At the r2SCAN level, LaRhO3 in Pnma shows a binding energy E<sub>b</sub> of the Frohlich hole polaron of 61 meV and a Fröhlich binding energy for electrons of 76 meV.
At the r2SCAN level, Y3CuGeS7 in P63 shows a binding energy E<sub>b</sub> of the Frohlich hole polaron of 56 meV and a Fröhlich binding energy for electrons of 45 meV.
At the r2SCAN level, Rb4AuICl2 in P2/m shows a binding energy E<sub>b</sub> of the Frohlich hole polaron of 141 meV and a Fröhlich binding energy for electrons of 69 meV.